DFT results

r²SCAN with spin–orbit coupling run on TiLaNaO4 in P4/nmm, conduction electrons finished: peak relaxation-time-normalized power factor at 300 K = 8.9 ×10¹⁰ W/(m K² s), peak relaxation-time-normalized power factor at 600 K = 17 ×10¹⁰ W/(m K² s), peak relaxation-time-normalized power factor at 900 K = 24 ×10¹⁰ W/(m K² s)
r²SCAN with spin–orbit coupling run on orthorhombic ZnGeN2 in Pna21, holes finished: peak relaxation-time-normalized power factor at 300 K = 12 ×10¹⁰ W/(m K² s), peak relaxation-time-normalized power factor at 600 K = 33 ×10¹⁰ W/(m K² s), peak relaxation-time-normalized power factor at 900 K = 49 ×10¹⁰ W/(m K² s)